{"formula": "monoclinic Ca5Cu4", "sg": "P21/c", "xc": "DFT (r2SCAN)", "energy above hull (E_hull) [meV per atom]": 39, "E_coh [eV per atom]": 2.95, "electronic density of states at the Fermi level N(EF) [per eV per atom]": 0.50, "unenhanced Sommerfeld coefficient γ [mJ/(mol K²)]": 10.53, "density [g/cm^3]": 3.31}
{"formula": "monoclinic UPu2Cl8", "sg": "C2/m", "xc": "r²SCAN+rVV10", "energy above hull (E_hull) [meV per atom]": 52, "E_coh [eV per atom]": 4.57, "electronic density of states at the Fermi level N(EF) [per eV per atom]": 0.83, "unenhanced Sommerfeld coefficient γ [mJ/(mol K²)]": 21.6, "density [g/cm^3]": 6.33}
{"formula": "hexagonal YTh2B6C3", "sg": "P6/mmm", "xc": "DFT (r2SCAN)", "energy above hull (E_hull) [meV per atom]": 0.0, "E_coh [eV per atom]": 6.96, "electronic density of states at the Fermi level N(EF) [per eV per atom]": 0.23, "unenhanced Sommerfeld coefficient γ [mJ/(mol K²)]": 6.5, "density [g/cm^3]": 7.60, "formation energy with SOC [eV per atom]": -0.624}
{"formula": "Zr4AlPN2", "sg": "P-6m2", "xc": "DFT (r2SCAN)", "energy above hull (E_hull) [meV per atom]": 114, "E_coh [eV per atom]": 6.33, "electronic density of states at the Fermi level N(EF) [per eV per atom]": 0.28, "unenhanced Sommerfeld coefficient γ [mJ/(mol K²)]": 5.36, "density [g/cm^3]": 5.90}
{"formula": "rhombohedral LaMg6Ag", "sg": "R-3m", "xc": "DFT (r2SCAN)", "energy above hull (E_hull) [meV per atom]": 84, "E_coh [eV per atom]": 2.20, "electronic density of states at the Fermi level N(EF) [per eV per atom]": 0.48, "unenhanced Sommerfeld coefficient γ [mJ/(mol K²)]": 9.04, "density [g/cm^3]": 3.37}
{"formula": "orthorhombic Hf3Co4Ge2Si2", "sg": "Immm", "xc": "DFT (r2SCAN)", "energy above hull (E_hull) [meV per atom]": 0.0, "E_coh [eV per atom]": 5.68, "electronic density of states at the Fermi level N(EF) [per eV per atom]": 0.40, "unenhanced Sommerfeld coefficient γ [mJ/(mol K²)]": 10.3, "density [g/cm^3]": 10.41, "formation energy with SOC [eV per atom]": -0.669}
{"formula": "Sr3Pd2Pt2Ga4", "sg": "P-3m1", "xc": "DFT (r2SCAN)", "energy above hull (E_hull) [meV per atom]": 118, "E_coh [eV per atom]": 4.03, "electronic density of states at the Fermi level N(EF) [per eV per atom]": 0.51, "unenhanced Sommerfeld coefficient γ [mJ/(mol K²)]": 13.2, "density [g/cm^3]": 7.36, "formation energy with SOC [eV per atom]": -0.718}
{"formula": "Ag3SiTe4", "sg": "Pmn21", "xc": "r²SCAN+rVV10", "energy above hull (E_hull) [meV per atom]": 30, "E_coh [eV per atom]": 3.09, "electronic density of states at the Fermi level N(EF) [per eV per atom]": 0.49, "unenhanced Sommerfeld coefficient γ [mJ/(mol K²)]": 9.28, "density [g/cm^3]": 6.01, "formation energy with SOC [eV per atom]": -0.048}
{"formula": "monoclinic Li2Ti3S6", "sg": "C2/m", "xc": "DFT (r2SCAN)", "energy above hull (E_hull) [meV per atom]": 2, "E_coh [eV per atom]": 4.79, "electronic density of states at the Fermi level N(EF) [per eV per atom]": 0.44, "unenhanced Sommerfeld coefficient γ [mJ/(mol K²)]": 11.3, "density [g/cm^3]": 3.02}
{"formula": "monoclinic NiAuGa", "sg": "C2/m", "xc": "DFT (r2SCAN)", "energy above hull (E_hull) [meV per atom]": 51, "E_coh [eV per atom]": 3.85, "electronic density of states at the Fermi level N(EF) [per eV per atom]": 0.33, "unenhanced Sommerfeld coefficient γ [mJ/(mol K²)]": 2.37, "density [g/cm^3]": 12.43, "formation energy with SOC [eV per atom]": -0.224}
{"formula": "orthorhombic CuAuSn2Se4", "sg": "Fmm2", "xc": "r²SCAN+rVV10", "energy above hull (E_hull) [meV per atom]": 136, "E_coh [eV per atom]": 3.43, "electronic density of states at the Fermi level N(EF) [per eV per atom]": 0.47, "unenhanced Sommerfeld coefficient γ [mJ/(mol K²)]": 8.88, "density [g/cm^3]": 6.90, "formation energy with SOC [eV per atom]": -0.212}
{"formula": "trigonal EuSnTeO6", "sg": "P312", "xc": "DFT (r2SCAN)", "energy above hull (E_hull) [meV per atom]": 55, "E_coh [eV per atom]": 4.69, "electronic density of states at the Fermi level N(EF) [per eV per atom]": 0.34, "unenhanced Sommerfeld coefficient γ [mJ/(mol K²)]": 7.11, "density [g/cm^3]": 6.34, "formation energy with SOC [eV per atom]": -1.932}